Calculated properties

We ran r²SCAN+U on monoclinic Mn<sub>2</sub>SnF<sub>8</sub> (space group C2/m) and found that its energy separation to the next valence band of the same spin is 0.10 eV.